First-principles data

## Ti2Co3Al (Cmmm)
EAM (force field) results
cell volume V (12 atoms): 167.7 Å³

## γ-InSe
revPBE results
remark: it relaxed far from the starting structure
volume of the conventional unit cell (hexagonal axes): 501.1 Å³
number of atoms in the cell: 12

## Ag5Pt (P4/mmm)
DFT-r2SCAN results
unit cell volume: 101.1 Å³
number of atoms in the cell: 6

## PtHf6Se2 (P-62m)
DFT-r2SCAN results
cell volume: 175.1 Å³
number of atoms in the cell: 9
volume per atom: 19.45 Å³

## TaZrSe4 (P-3m1)
r2SCAN+rVV10 results
unit cell volume (6 atoms): 143.0 Å³

## AlCsH2 (Cmcm)
DFT-HSE06 results
cell volume V (Z = 4): 384.0 Å³

## SnMgF6 (Fm-3m)
MS0 results
unit cell volume (Z = 4): 488.5 Å³

## CsYS2 (P63/mmc)
MACE-MPA-0 (machine-learned potential) results
unit cell volume: 235.2 Å³
number of formula units Z: 2

## Ge3I4Br2 (P-3m1)
r2SCAN+D4 results
unit-cell volume: 306.8 Å³
number of formula units Z: 1

## Pu2CuAgO8 (P-1)
DFT-r2SCAN results
unit cell volume: 154.8 Å³
number of formula units Z: 1

## HfTiNbPb (P4mm)
DFT-HSE06 results
unit-cell volume: 80.11 Å³
number of formula units Z: 1

## Ta6TlSe8 (P-6)
DFT-r2SCAN results
cell volume V (15 atoms): 308.6 Å³

## NbNaSe2 (P63/mmc)
PET-OMAD-S+D3(BJ) (machine-learned potential) results
volume of the unit cell (8 atoms): 151.8 Å³

## CdGeI3 (P-31m)
r2SCAN+D4 results
volume of the conventional unit cell: 382.3 Å³
number of atoms in the cell: 10
volume per atom: 38.23 Å³

## AgSiP (R3m)
DFT-HSE06 results
cell volume V (hexagonal axes): 186.7 Å³
number of atoms in the cell: 9
volume per atom: 20.75 Å³

## cubic SrVO3 (Pm-3m)
DFT (LDA) results
remark: doubtful
unit cell volume (5 atoms): 54.09 Å³

## Mn4Al3 (C2/m)
DFT-r2SCAN results
unit cell volume: 202.0 Å³
number of atoms in the cell: 14

## ZnO (F-43m)
PET-OMat-S+D3(BJ) (machine-learned potential) results
volume of the unit cell (8 atoms): 97.00 Å³

## wurtzite MgTe (P63mc)
DFT-PBE results
volume of the conventional unit cell (4 atoms): 138.0 Å³
volume per atom: 34.49 Å³

## NiPdFePt (P2/m)
HISS results
unit-cell volume (Z = 1): 56.97 Å³

## Mg8Ni7ZnBi8 (F-43m)
r2SCAN+rVV10 results
unit cell volume: 1925 Å³
number of atoms in the cell: 96

## cubic AlLaO3 (Pm-3m)
revPBE+D3(BJ) results
unit-cell volume: 54.00 Å³
number of formula units Z: 1
volume per atom: 10.80 Å³

## GaAl3Ag4Te8 (Cm)
SevenNet-l3i5 (machine-learned potential) results
conventional cell volume: 1018 Å³
number of atoms in the cell: 32
volume per atom: 31.81 Å³

## fcc Ca (Fm-3m)
PET-OMAD-S (machine-learned potential) results
unit cell volume (4 atoms): 162.0 Å³
volume per atom: 40.50 Å³